Computed values

crystal & space group & case & method & remark & result & experimental value \\
\hline
SrLu$_2$Se$_4$ & Fd-3m & - & SOGGA & - & E$_f$ -1.73 eV per atom & - \\
Cs5BiNbO3 & Cmc21 & - & r2SCAN+rVV10 & - & net spin moment 0.00 μ_B/atom & - \\
AgCuZrTe$_3$(20-1) surface & C2/m & top layer Te, then Te and Zr, from the bulk band edges & HSE06 & - & surface ionization potential (IP) 5.01 eV & - \\
Ag$_2$MnSnS$_4$ & I-4 & Pb$_\text{Sn}$, substitution level 1/4 & r2SCAN & - & net magnetic moment of the simulation cell (spin only) 0.000 μ_B; highest spin magnetic moment among all atomic sites 4.285 μ_B & - \\
Mg2GeSe4 & Pnma & - & PBE+D3 & - & unit-cell edge length a 13.367 Å; cell parameter along the b axis 7.778 Å; lattice constant c 6.316 Å & - \\
NaCd2AlS4 & I-42m & - & HSE06 & - & theoretical bandgap 3.06 eV & - \\
La$_2$PtO$_5$ & C2/m & - & r2SCAN+rVV10 & - & net spin moment 0.00 μ_B/atom & - \\
Hg$_3$ZnSe$_2$Te$_2$ & R3m & - & HISS & - & theoretical lowest direct band-gap energy E$_{dir}$ 0.157 eV & - \\
Cu (111) on a Zr-terminated orthorhombic perovskite-structured CaZrO$_3$ (010) substrate & - & - & r2SCAN+rVV10 & - & interfacial separation 2.00 Å & - \\
K$_3$Cr$_2$HfSe$_6$ & C2/m & - & r2SCAN+rVV10 & - & volume per atom 24.5 Å³/atom & - \\
Rb$_2$TcCl$_5$F & I4mm & - & r2SCAN+rVV10 shifted to the HSE06 gap & - & n(E ⊥ c) at 589 nm 1.89; n (E ∥ c, λ = 589 nm) 1.79 & - \\
IrCu2Zn8 & Immm & - & r2SCAN & - & optical dielectric constant (real part, 633 nm) -11; ε$_2$ at 633 nm 18 & - \\
Ti$_2$FeIr$_2$CuGa$_2$ & I-4 & - & PBEsol & - & N(E) within ~0.4 eV of E$_F$ 0.399 states/eV per atom; relative energy taking the P-4m2 atomic ordering with 100% unlike-species pairs as zero 20.88 meV atom⁻¹ & - \\
B3N2P & C222 & at 3 GPa & PBEsol & - & lowest q = 0 optical phonon frequency ν$_{opt}$ (minus sign if imaginary) 361.3 cm^-1; average κ$_L$ at room temperature 115.4 W/(m K); average lattice thermal conductivity of the isotopically pure crystal at room temperature 123.3 W/(m K) & - \\
Ag$_2$InGaO$_4$ & P-3m1 & electron carriers & HSE06 + spin-orbit coupling & - & Seebeck coefficient at room temperature and a carrier concentration of 1e+18 cm⁻³ -356 uV/K; Seebeck coefficient at room temperature and a carrier concentration of 1e+19 cm⁻³ -171 uV/K; Seebeck coefficient at room temperature and a carrier concentration of 1e+20 cm⁻³ -49 uV/K & - \\
Ag$_2$B$_2$SeS$_3$ & C2 & F$_\text{S}$, 4c position, (x, y, z) = (0.26, 0.22, 0.35), growth chemical potentials minimizing the defect's E$_{form}$ & r2SCAN with HSE06 band edges & - & formation energy (charge +1, Fermi level at VBM) -0.17 eV; formation energy (charge 0, Fermi level at VBM) 1.32 eV; formation energy (charge -1, Fermi level at VBM) 3.67 eV & - \\
Gd2MgIrO6 & P21/c & - & r2SCAN & - & K$_0$ 180 GPa & - \\
c-Si & - & Ga$_\text{Si}$ & HSE06 & shallow levels aren't counted & only stable charge state -1 e & - \\
CrMnGaC & P6$_3$mc & - & r2SCAN & - & Mn NQCC (absolute value) 8.65 MHz; highest Mn NQR frequency 2.60 MHz; V$_{zz}$ at the Ga nucleus -12.2 ×10²¹ V/m²; asymmetry parameter of the electric field gradient at Ga 0.00; Ga NQCC (absolute value) 50.4 MHz; highest Ga NQR frequency 25.2 MHz & - \\
rutile GeO$_2$ & - & Al$_\text{Ge}$-N$_\text{O}$ complex & HSE06 & - & binding energy for Fermi energy at mid-gap (energy cost of separating the pair) -0.20 eV; binding energy for Fermi energy at the conduction band edge (energy cost of separating the pair) -1.00 eV; binding energy for neutral pair from neutral constituents (energy cost of separating the pair) 0.12 eV & - \\
SnGe3 & P-4m2 & - & r2SCAN & - & volume per atom 25.8 Å³/atom & - \\
HfO2 & Pca21 & Sc on Hf's site next to Zr on Hf's site & PBE0 & - & binding energy for (Sc$_\text{Hf}$-Zr$_\text{Hf}$) (q = 0) from Sc$_\text{Hf}$ (q = 0) + Zr$_\text{Hf}$ (q = 0) (energy cost of separating the pair) 0.01 eV; binding energy for (Sc$_\text{Hf}$-Zr$_\text{Hf}$) (q = -1) from Sc$_\text{Hf}$ (q = -1) + Zr$_\text{Hf}$ (q = 0) (energy cost of separating the pair) 0.02 eV & - \\
KSmF$_4$ & Pnma & 300 K & r2SCAN & - & lattice thermal conductivity along the a axis 2.7 W/(m K); phonon thermal conductivity along b 4.3 W/(m K); lattice thermal conductivity along the c axis 1.7 W/(m K) & - \\
Ca$_5$Te$_3$O$_{14}$ & Cmce & - & r2SCAN & - & electron effective mass along [001] 0.51 m₀; electron m* (∥ a) 0.52 m₀; effective electron mass in the b direction 0.58 m₀ & - \\
VWSe$_4$ & P-6m2 & - & r2SCAN+rVV10 & - & unsigned on-site spin magnetic moment (V, w/ SOC) 1.02 μ_B; net spin magnetic moment including spin–orbit interaction 0.98 μB per formula unit & - \\
CsAgBr2 & P4/nmm & - & GW (G0W0@PBEsol) & - & theoretical lowest direct band-gap energy E$_{dir}$ 3.756 eV & - \\
Co$_2$NiCu & I-4m2 & neutral V$_\text{Co}$ (site 1 of 2), 32-atom supercell, referenced to the pure elements & PET-OMat-S (machine-learned potential) & - & E$_{form}$ 1.30 eV & - \\
MgAl$_2$SiN$_4$ & Pmn2$_1$ & - & r2SCAN & - & G-modulus 123 GPa; modulus of elasticity in tension 306 GPa & - \\
C3H9Cl4SSb & C2/c & - & r2SCAN+rVV10 & - & 5s orbital population per Sb atom (occupied states) 1.9; occupied Sb 5s band center relative to the valence band maximum -7.35 eV; 5p orbital population per Sb atom (occupied states) 2.0; 2p orbital population per C atom (occupied states) 3.4; occupied C 2p band center relative to the valence band maximum -5.35 eV; 1s orbital population per H atom (occupied states) 0.6 & - \\
ZrS2 & Fm-3m & - & PBEsol & - & spectral reflectance at 589 nm 36.71 %; optical constant n at 589 nm 3.636; Im(ñ) at 589 nm 1.220; optical constant n at 193 nm 0.996; Im(ñ) at 193 nm 2.087 & ZrS2 (P-3m1): refractive index 1.74 (along c) \\
skutterudite Co$_2$Ge$_3$S$_3$(11-20) surface & - & top layer a half layer of S, then Ge, from the bulk band edges & r2SCAN & - & surface EA 4.01 eV & - \\
Sr$_2$SeBr$_2$ & R-3m & - & r2SCAN+rVV10 & - & distance between the nearest strontium and bromine atoms 3.03 Å; distance between the nearest strontium and selenium atoms 3.14 Å & - \\